{"compound": "Pd2AuSn2", "space_group": "P3m1, #156", "method": "r²SCAN", "N(EF) with SOC [per eV per atom]": 0.34}
{"compound": "Ta2Ru3Ga", "space_group": "Cmmm, #65", "method": "r²SCAN", "N(EF) with SOC [per eV per atom]": 0.56}
{"compound": "Ba2Pt3", "space_group": "Cmce, #64", "method": "r²SCAN", "N(EF) with SOC [per eV per atom]": 0.26}
{"compound": "Ba3Au4Ge4", "space_group": "Immm, #71", "method": "r²SCAN", "N(EF) with SOC [per eV per atom]": 0.51}
{"compound": "Ba2Pt4Ga3Sn", "space_group": "P-4m2, #115", "method": "r²SCAN", "N(EF) with SOC [per eV per atom]": 0.53}
{"compound": "MgRh2Ir", "space_group": "Cmmm, #65", "method": "r²SCAN", "N(EF) with SOC [per eV per atom]": 0.79, "cohesive energy with SOC [eV/atom]": 4.92}
{"compound": "La2PbTe", "space_group": "P4/mmm, #123", "method": "r2SCAN+rVV10", "N(EF) with SOC [per eV per atom]": 0.24}
{"compound": "Hf4C2O", "space_group": "C2/m, #12", "method": "r²SCAN", "N(EF) with SOC [per eV per atom]": 0.35, "cohesive energy with SOC [eV/atom]": 7.43}
{"compound": "GdCuSn", "space_group": "P63mc, #186", "method": "r²SCAN", "N(EF) with SOC [per eV per atom]": 0.11}
{"compound": "MnAu3In", "space_group": "P21/m, #11", "method": "r²SCAN", "N(EF) with SOC [per eV per atom]": 0.25}
{"compound": "RhPt2Au", "space_group": "P4/mmm, #123", "method": "r²SCAN", "N(EF) with SOC [per eV per atom]": 0.92}
{"compound": "Ni7Pt5", "space_group": "C2/m, #12", "method": "r²SCAN", "N(EF) with SOC [per eV per atom]": 0.88, "cohesive energy with SOC [eV/atom]": 4.88}
{"compound": "Y2HfN3", "space_group": "P-3m1, #164", "method": "r²SCAN", "N(EF) with SOC [per eV per atom]": 0.18, "cohesive energy with SOC [eV/atom]": 6.73}
{"compound": "MnPt2", "space_group": "I41/amd, #141", "method": "r²SCAN", "N(EF) with SOC [per eV per atom]": 0.37, "cohesive energy with SOC [eV/atom]": 5.08}
{"compound": "Ba4Au9In13", "space_group": "P-6m2, #187", "method": "r²SCAN", "N(EF) with SOC [per eV per atom]": 0.40}
{"compound": "Ca2IrCuAl", "space_group": "Imm2", "method": "r²SCAN", "N(EF) with SOC [per eV per atom]": 0.42, "cohesive energy with SOC [eV/atom]": 4.08}